Calculated properties

- Rb2MnSe2 (Ibam): r²SCAN+rVV10 slope of Eg versus pressure 136 meV/GPa, calculated dE_g/d ln V -3.32 eV, calculated direct band gap deformation potential ∂Eg,dir/∂ln V -3.17 eV, logarithmic volume derivative of the magnetic moment 0.12, incompressibility K 24.4 GPa
- Ga1.875Dy0.125O3 (C2/m), random substitutional alloy: DFT-HSE06 (remark: 4f levels left out) calculated min. direct gap 4.31 eV
- NbO-type NW, (110) surface plane, 9.6 Å thick film: DFT-r2SCAN average nearest-neighbor distance 1.936 Å, geometric slab thickness excluding atomic radii 8.313 Å, minimum atomic pair distance r_min 1.872 Å
- Y3In4Ge (I4/mcm): DFT-r2SCAN average partial charge on yttrium by Bader partitioning 1.56 e, average partial charge on indium by Bader partitioning -0.79 e, average partial charge on germanium by Bader partitioning -1.51 e
- stannite silver zinc tin sulfide (001)/cubic K2Pt(110) interface: r²SCAN+rVV10 work of separation 0.86 J/m^2, minimum atom–atom distance between film and substrate 2.59 Å, interface dipole (ID) 1.11 eV
- N7P3Pu2 (P2_12_12): DFT-r2SCAN magnetisation μ0M 0.81 T
- chromium nickel germanide CrNi14Ge (P4/mmm): DFT-r2SCAN magnitude of e²qQ/h at the Ge site 1.02 MHz, highest nuclear quadrupole resonance frequency of germanium 0.171 MHz
- yttrium magnesium germanide Y2MgGe2 (P4/mbm), hole-type charge carriers: HSE06 + SOC Seebeck coefficient (1e+18 cm⁻³ doping, 600 K) 3 μV/K, Seebeck coefficient (1e+19 cm⁻³ doping, 600 K) 3 μV/K, Seebeck coefficient (1e+20 cm⁻³ doping, 600 K) 3 μV/K, Seebeck coefficient (1e+21 cm⁻³ doping, 600 K) 2 μV/K